First-principles data

| formula | space group | system | method | remark | result |
|---|---|---|---|---|---|
| Na5NpO6 | C2/m | holes | r2SCAN + spin-orbit coupling | The undoped crystal's own electrons and holes change the coefficient by 10 μV/K or more up to 10¹⁹ per cm³ at 900 K, and the second set's often at heavier doping and lower temperature too. Those values hang on the gap, and on giving electrons and holes the same relaxation time. r2SCAN usually makes a gap too narrow. HSE06 gives these bands a gap of 2.94 eV; The holes are so heavy that they may hop rather than move in bands, which the calculation assumes | absolute Seebeck coefficient S(T = 600 K) at doping level N = 1e+18 cm⁻³ 850 μV K⁻¹; absolute Seebeck coefficient S(T = 600 K) at doping level N = 1e+19 cm⁻³ 651 μV K⁻¹; absolute Seebeck coefficient S(T = 600 K) at doping level N = 1e+20 cm⁻³ 453 μV K⁻¹; absolute Seebeck coefficient S(T = 600 K) at doping level N = 1e+21 cm⁻³ 253 μV K⁻¹ |
| tetragonal Hg3BeTe4 | I-42m | electrons | HSE06 + spin-orbit coupling | - | absolute Seebeck coefficient S(T = 600 K) at doping level N = 1e+18 cm⁻³ -239 μV K⁻¹; absolute Seebeck coefficient S(T = 600 K) at doping level N = 1e+19 cm⁻³ -95 μV K⁻¹ |
| brookite (titanium(IV) oxide) | - | electrons | r2SCAN + spin-orbit coupling | - | absolute Seebeck coefficient S(T = 600 K) at doping level N = 1e+18 cm⁻³ -672 μV K⁻¹; absolute Seebeck coefficient S(T = 600 K) at doping level N = 1e+19 cm⁻³ -474 μV K⁻¹; absolute Seebeck coefficient S(T = 600 K) at doping level N = 1e+20 cm⁻³ -278 μV K⁻¹; absolute Seebeck coefficient S(T = 600 K) at doping level N = 1e+21 cm⁻³ -101 μV K⁻¹ |
| orthorhombic YBiO3 | Pnma | electrons | HSE06 + spin-orbit coupling | - | absolute Seebeck coefficient S(T = 600 K) at doping level N = 1e+18 cm⁻³ -745 μV K⁻¹; absolute Seebeck coefficient S(T = 600 K) at doping level N = 1e+19 cm⁻³ -547 μV K⁻¹; absolute Seebeck coefficient S(T = 600 K) at doping level N = 1e+20 cm⁻³ -349 μV K⁻¹; absolute Seebeck coefficient S(T = 600 K) at doping level N = 1e+21 cm⁻³ -156 μV K⁻¹ |